Simulation summary

compound  symmetry  theory  conventional cell volume (Z = 4) [Å³]
cubic TaFeAs  F$\bar{4}$3m  r²SCAN  181.2